## orthorhombic InLiK₂P₂ (space group Ibam, #72)
r²SCAN+rVV10 shifted to the HSE06 gap results
refractive index at 589 nm for light polarized along a: 2.94
refractive index nb at 589 nm: 2.80
RI at 589 nm (along c): 3.03

## monoclinic CrLiRb₂I₆ (space group C2/m, #12)
r²SCAN+U+rVV10 shifted to the HSE06 gap results
n (λ = 589 nm, E at 39° to c): 2.22
n (λ = 589 nm, E at 30° to a): 2.40
refractive index nb at 589 nm: 2.41

## C9H14N2O2 (space group P21)
r²SCAN+rVV10 shifted to the HSE06 gap results
n (λ = 589 nm, E at 35° to c): 1.55
refractive index nb at 589 nm: 1.68
n (λ = 589 nm, E at 32° to a): 1.69

## monoclinic PuBr₂Cl₅ (space group C2/m, #12)
r²SCAN+rVV10 shifted to the HSE06 gap results
refractive index nb at 589 nm: 2.09
n(589 nm) for E ⊥ bc: 2.27
RI at 589 nm (along c): 3.11

## monoclinic GaInCu₂Te₂Se₂ (space group C2, #5)
r²SCAN+rVV10 shifted to the HSE06 gap results
refractive index nb at 589 nm: 3.62
n (λ = 589 nm, E at 30° to c): 3.63
n (λ = 589 nm, E at 15° to a): 3.68

## CsTl2MgCl5 (space group Immm)
r²SCAN+rVV10 shifted to the HSE06 gap results
refractive index at 589 nm for light polarized along a: 1.88
refractive index nb at 589 nm: 1.86
RI at 589 nm (along c): 1.92

## tetragonal Tl₂GeI₂Cl₂ (space group I4/mmm, #139)
r²SCAN+rVV10 shifted to the HSE06 gap results
refractive index at 589 nm (E ⊥ c): 2.92
RI at 589 nm (along c): 2.89

## trigonal PdNa₂TeO₆ (space group P-31c, #163)
r²SCAN shifted to the HSE06 gap results
refractive index at 589 nm (E ⊥ c): 2.27
RI at 589 nm (along c): 2.00

## Na2FeSnS4 (space group I-4)
r²SCAN+rVV10 shifted to the HSE06 gap results
refractive index at 589 nm (E ⊥ c): 2.35
RI at 589 nm (along c): 2.30

## triclinic Li₂TeO₃ (space group P-1, #2)
r²SCAN+rVV10 shifted to the HSE06 gap results
n (λ = 589 nm, E at 32° to c): 1.77
refractive index for 589 nm light polarised at an angle of 16° to the b-axis: 1.91
n (λ = 589 nm, E at 43° to a): 1.94

## C4H8CoO7 (space group P-1)
r²SCAN+U+rVV10 shifted to the HSE06 gap results
n (λ = 589 nm, E at 23° to a): 1.55
refractive index for 589 nm light polarised at an angle of 16° to the b-axis: 1.67
n (λ = 589 nm, E at 41° to c): 1.84

## monoclinic C₇H₉CuIN (space group C2/c, #15)
r²SCAN+rVV10 shifted to the HSE06 gap results
RI at 589 nm (almost normal to the bc plane): 1.77
refractive index nb at 589 nm: 1.97
n (λ = 589 nm, E at 5° to c): 2.01

## orthorhombic AgFr₂F₄ (space group Cmce, #64)
r²SCAN shifted to the HSE06 gap results
refractive index at 589 nm for light polarized along a: 1.72
refractive index nb at 589 nm: 1.90
RI at 589 nm (along c): 1.90

## monoclinic ScCo₂CsCl₈ (space group C2/m, #12)
r²SCAN+U+rVV10 shifted to the HSE06 gap results
refractive index nb at 589 nm: 1.76
n (λ = 589 nm, E at 39° to a): 1.77
n (λ = 589 nm, E at 28° to c): 1.80

## monoclinic ZrFeCsSe₃ (space group P2₁/m, #11)
r²SCAN+rVV10 shifted to the HSE06 gap results
n (λ = 589 nm, E at 22° to c): 2.55
n (λ = 589 nm, E at 48° to a): 3.13
refractive index nb at 589 nm: 3.72

## rhombohedral IrAg₂RbCl₆ (space group R-3, #148)
r²SCAN+rVV10 shifted to the HSE06 gap results
refractive index at 589 nm (E ⊥ c): 1.90
RI at 589 nm (along c): 1.83

## LiTbP4O12 (space group C2/c)
r²SCAN shifted to the HSE06 gap results
refractive index nb at 589 nm: 1.61
n(589 nm) for E ⊥ bc: 1.61
RI at 589 nm (along c): 1.64

## Fe3Se4 (space group I41)
r²SCAN shifted to the HSE06 gap results
refractive index at 589 nm (E ⊥ c): 2.83
RI at 589 nm (along c): 3.28

## AlCrTaO6 (space group P42nm)
r²SCAN+U shifted to the HSE06 gap results
refractive index at 589 nm (E ⊥ c): 2.73
RI at 589 nm (along c): 2.97

## LaPO4 (space group P6222)
r²SCAN shifted to the HSE06 gap results
refractive index at 589 nm (E ⊥ c): 1.63
RI at 589 nm (along c): 1.68
experimental value: LaPO4 (monazite, P21/c): refractive index 1.84 (at 589 nm, greatest principal value)

## triclinic Pt₃Ba₄O₉ (space group P1, #1)
r²SCAN shifted to the HSE06 gap results
refractive index for 589 nm light polarised at an angle of 21° to the b-axis: 2.19
n (λ = 589 nm, E at 50° to c): 2.21
refractive index at 589 nm for light polarized along a: 2.39

## monoclinic HfLa₂Cs₂S₆ (space group C2/m, #12)
r²SCAN+rVV10 shifted to the HSE06 gap results
index of refraction at 589 nm for light polarized perpendicular to the ab-plane: 2.18
refractive index at 589 nm for light polarized along a: 2.35
refractive index nb at 589 nm: 2.35

## monoclinic SrICl (space group P2₁/m, #11)
r²SCAN+rVV10 shifted to the HSE06 gap results
refractive index approximately perpendicular to (001) at a wavelength of 589 nm: 1.83
refractive index nb at 589 nm: 1.84
n (λ = 589 nm, E at 4° to a): 1.87

## monoclinic C₁₁H₉N₅O₈ (space group Cc, #9)
r²SCAN+rVV10 shifted to the HSE06 gap results
n (λ = 589 nm, E at 13° to a): 1.69
n (λ = 589 nm, E at 19° to c): 2.29
refractive index nb at 589 nm: 2.32